Calculated properties

r2SCAN+rVV10 gives tetragonal bismuth(III) oxyiodide a cell volume V (Z = 2) of 147.2 Å³.

MACE-MPA-0 (machine-learned potential) gives Sr2CuInO3Se in P4/nmm a cell volume V (16 atoms) of 277.7 Å³.

HSE gives trigonal HgAl₂Ge₂O₆ in No. 162 a cell volume V of 170.7 Å³ and a number of atoms in the cell of 11.

r²SCAN predicts that orthorhombic TaTi₃Si₄ in No. 25 has a cell volume V of 120.4 Å³ and a number of atoms in the cell of 8.

vdW-DF3-opt2 gives orthorhombic Ag₂PdO₂ in No. 71 a cell volume V of 136.3 Å³ and a number of atoms in the cell of 10.

GGA-PBEsol gives cubic TaW₂Cu in No. 225 a cell volume V of 244.0 Å³ and a number of atoms in the cell of 16.

GGA-PBEsol predicts that cubic Mg₂Si (dimagnesium silicide) in No. 225 has a cell volume V of 253.1 Å³ and a number of formula units Z of 4.

r²SCAN gives Mg(BF4)I in P42/ncm a cell volume V (28 atoms) of 483.0 Å³.